fluorite-type NiSi2 by GGA-PBE => unit cell volume 161.9 Å³, number of atoms in the cell 12, volume per atom 13.49 Å³